DFT results

r²SCAN gives Zn2Ti3O8 in P4332 a modulus of rigidity of 55.3 GPa, an E-modulus of 147 GPa, a lateral contraction ratio ν of 0.33, a density of 4.55 g cm⁻³, a bulk modulus (K) of 140 GPa and a universal anisotropic index of 0.66. When it is measured, the density is 4.52 g/cm³ (ordered spinel, X-ray density).

r²SCAN gives ZnCN2 in I-42d a modulus of rigidity of 24 GPa and an E-modulus of 65 GPa.

r²SCAN predicts that Y3PS3 in R3c has a modulus of rigidity of 40.5 GPa and an E-modulus of 102 GPa.

r²SCAN gives monoclinic Ba2LaO6Ta in C2/m, No. 12 a modulus of rigidity of 45.3 GPa, an E-modulus of 122 GPa, a lateral contraction ratio ν of 0.35, a density of 7.08 g cm⁻³, a bulk modulus (K) of 131 GPa and a universal anisotropic index of 1.0.

r²SCAN predicts that pyrite-type MnTe2 in Pa-3 has a modulus of rigidity of 27 GPa and an E-modulus of 67 GPa.

r²SCAN gives Hf2AsP in P63/mmc a modulus of rigidity of 86.2 GPa, an E-modulus of 216 GPa, a lateral contraction ratio ν of 0.25, a density of 10.3 g cm⁻³, a bulk modulus (K) of 144 GPa and a universal anisotropic index of 0.69.

r²SCAN gives rhombohedral Co17Mo12 in R3m, No. 160 a modulus of rigidity of 35 GPa and an E-modulus of 100 GPa.

r2SCAN+rVV10 gives cubic Ge3La4 in I-43d, No. 220 a modulus of rigidity of 32 GPa and an E-modulus of 80 GPa.

r²SCAN gives monoclinic LiNaO4Zn3 in Cm, No. 8 a modulus of rigidity of 41 GPa and an E-modulus of 107 GPa.

r²SCAN gives monoclinic Ir2PRu2Si3 in P2_1/c, No. 14 a modulus of rigidity of 119 GPa and an E-modulus of 307 GPa.

r²SCAN gives monoclinic CeH5Sr in Cc, No. 9 a modulus of rigidity of 36 GPa and an E-modulus of 88 GPa.

r²SCAN gives rhombohedral Ga3NbZn3 in R-3m, No. 166 a modulus of rigidity of 65.6 GPa, an E-modulus of 163 GPa, a lateral contraction ratio ν of 0.24, a density of 7.07 g cm⁻³, a bulk modulus (K) of 105 GPa and a universal anisotropic index of 0.43.

r²SCAN predicts that Hf3TaC4 in R-3m has a modulus of rigidity of 213 GPa and an E-modulus of 504 GPa.

r2SCAN+U predicts that Ca3HgFe12Ti16O48 in R3 has a modulus of rigidity of 100 GPa and an E-modulus of 258 GPa.

r²SCAN gives monoclinic Ba3HfO15Ta4 in Pc, No. 7 a modulus of rigidity of 86 GPa and an E-modulus of 219 GPa.

r²SCAN predicts that rhombohedral CaIn2O6Sn in R3, No. 146 has a modulus of rigidity of 65.2 GPa, an E-modulus of 172 GPa, a lateral contraction ratio ν of 0.32, a density of 6.18 g cm⁻³, a bulk modulus (K) of 156 GPa and a universal anisotropic index of 0.18.

r²SCAN gives monoclinic EuNaO7P2 in P2_1/c, No. 14 a modulus of rigidity of 41.1 GPa, an E-modulus of 105 GPa, a lateral contraction ratio ν of 0.28, a density of 4.18 g cm⁻³, a bulk modulus (K) of 76.8 GPa and a universal anisotropic index of 0.37.

r²SCAN predicts that Zr8Fe2Pd in C2/m has a modulus of rigidity of 36.7 GPa, an E-modulus of 98.4 GPa, a lateral contraction ratio ν of 0.34, a density of 7.12 g cm⁻³, a bulk modulus (K) of 104 GPa and a universal anisotropic index of 0.30.

r²SCAN gives tetragonal HoP2Rh2 in I4/mmm, No. 139 a modulus of rigidity of 56 GPa and an E-modulus of 152 GPa.

r²SCAN predicts that cubic InY7 in Fm-3m, No. 225 has a modulus of rigidity of 25.1 GPa, an E-modulus of 63.0 GPa, a lateral contraction ratio ν of 0.25, a density of 4.86 g cm⁻³, a bulk modulus (K) of 42.7 GPa and a universal anisotropic index of 1.2.

r²SCAN gives orthorhombic Ge4La3Li4 in Immm, No. 71 a modulus of rigidity of 41.7 GPa, an E-modulus of 101 GPa, a lateral contraction ratio ν of 0.21, a density of 5.15 g cm⁻³, a bulk modulus (K) of 56.3 GPa and a universal anisotropic index of 0.37.

r²SCAN gives alpha-CV2 a modulus of rigidity of 125 GPa, an E-modulus of 322 GPa, a lateral contraction ratio ν of 0.29, a density of 5.84 g cm⁻³, a bulk modulus (K) of 260 GPa and a universal anisotropic index of 0.17. Experimentally, CV2 (phase not stated) has a density of 5.665 g/cm³ (X-ray).

r2SCAN+rVV10 predicts that TeSe in Fm-3m has a modulus of rigidity of 10.3 GPa, an E-modulus of 29.4 GPa, a lateral contraction ratio ν of 0.43, a density of 6.42 g cm⁻³, a bulk modulus (K) of 68.0 GPa and a universal anisotropic index of 11.

r²SCAN gives orthorhombic CoNi5 in Amm2, No. 38 a modulus of rigidity of 87.9 GPa, an E-modulus of 233 GPa, a lateral contraction ratio ν of 0.33, a density of 9.25 g cm⁻³, a bulk modulus (K) of 223 GPa and a universal anisotropic index of 0.37.

r2SCAN+U predicts that gamma-LiO5V2 has a modulus of rigidity of 36.0 GPa, an E-modulus of 93.0 GPa, a lateral contraction ratio ν of 0.29, a density of 3.39 g cm⁻³, a bulk modulus (K) of 68.6 GPa and a universal anisotropic index of 1.2.

r2SCAN+rVV10 gives SnO in Pbcm a modulus of rigidity of 16.2 GPa, an E-modulus of 41.1 GPa, a lateral contraction ratio ν of 0.27, a density of 6.31 g cm⁻³, a bulk modulus (K) of 25.3 GPa and a universal anisotropic index of 24. Measurements on SnO (P4/nmm) find a bulk modulus of 35 GPa. Measurements on SnO (tetragonal, P4/nmm) find a density of 6.446 g/cm³.

r²SCAN predicts that Zr6CoGe2 in P-62m has a modulus of rigidity of 52.4 GPa, an E-modulus of 138 GPa, a lateral contraction ratio ν of 0.31, a density of 7.08 g cm⁻³, a bulk modulus (K) of 122 GPa and a universal anisotropic index of 1.0.

r²SCAN gives rhombohedral Na6O6Te in R-3, No. 148 a modulus of rigidity of 34 GPa and an E-modulus of 82 GPa.

r2SCAN+rVV10 gives 6R-Se2Ta a modulus of rigidity of 30.9 GPa, an E-modulus of 75.7 GPa, a lateral contraction ratio ν of 0.22, a density of 8.49 g cm⁻³, a bulk modulus (K) of 36.7 GPa and a universal anisotropic index of 3.6. When Se2Ta (2H, P63/mmc) is measured, the density is 8.66 g/cm³. When Se2Ta (phase not stated) is measured, the bulk modulus is 44 GPa.

r²SCAN predicts that tetragonal GaPt2SiY in P4/nmm, No. 129 has a modulus of rigidity of 36.0 GPa, an E-modulus of 100 GPa, a lateral contraction ratio ν of 0.39, a density of 10.8 g cm⁻³, a bulk modulus (K) of 153 GPa and a universal anisotropic index of 3.0.

r²SCAN gives orthorhombic Ca3CoN3 in Cmcm, No. 63 a modulus of rigidity of 49.3 GPa, an E-modulus of 126 GPa, a lateral contraction ratio ν of 0.27, a density of 3.50 g cm⁻³, a bulk modulus (K) of 92.5 GPa and a universal anisotropic index of 0.52.

r²SCAN gives monoclinic Mn2Na2S3 in C2/c, No. 15 a modulus of rigidity of 19.0 GPa, an E-modulus of 49.1 GPa, a lateral contraction ratio ν of 0.29, a density of 2.83 g cm⁻³, a bulk modulus (K) of 38.0 GPa and a universal anisotropic index of 0.30.